1. Cs₃IrF₆ (No. 2): DFT (r2SCAN) density 5.58 g/cm³, energy above competing phases 1 meV/atom, cohesive energy 3.95 eV/atom
2. Ba₃CaMn₃O₉ (No. 187): r²SCAN+U density 5.65 g/cm³
3. Ba(N₃)₂ (No. 12): DFT (r2SCAN) density 2.96 g/cm³, energy above competing phases 94 meV/atom, cohesive energy 4.59 eV/atom; vs experiment: Ba(N3)2 (P21/m): density = 3.22 g/cm³
4. TlCuTe2 (P4/nmm): r²SCAN+rVV10 density 7.77 g/cm³, energy above competing phases 25 meV/atom, cohesive energy 3.03 eV/atom, states at Fermi level 0.53 per eV per atom
5. Ba₃Al₂C₁₂ (No. 187): r²SCAN+rVV10 density 3.97 g/cm³, energy above competing phases 5 meV/atom, cohesive energy 6.46 eV/atom, states at Fermi level 0.27 per eV per atom
6. LiTaCoGa (No. 216): DFT (PBE) density 9.45 g/cm³, cohesive energy 4.42 eV/atom, states at Fermi level 0.23 per eV per atom
7. BaSiS₃ (No. 19): r²SCAN+rVV10 density 3.49 g/cm³, cohesive energy 4.82 eV/atom
8. KMgAs (No. 129): DFT (PBE) density 2.79 g/cm³, cohesive energy 2.47 eV/atom
9. LiCrSe₂ (No. 141): DFT (PBE) density 4.78 g/cm³, energy above competing phases 130 meV/atom, cohesive energy 3.46 eV/atom, states at Fermi level 0.27 per eV per atom
10. Mn₂ScO₅ (No. 63): DFT (r2SCAN) density 4.28 g/cm³, energy above competing phases 57 meV/atom, cohesive energy 5.66 eV/atom, states at Fermi level 0.11 per eV per atom
11. delafossite YCuO2 (R-3m): DFT (r2SCAN) density 4.991 g/cm³, mean distance to the nearest neighbour 1.933 Å, mean distance from Y to its 6 nearest neighbours 2.282 Å
12. CsSnVF₆ (No. 74): r²SCAN+U density 4.32 g/cm³, energy above competing phases 45 meV/atom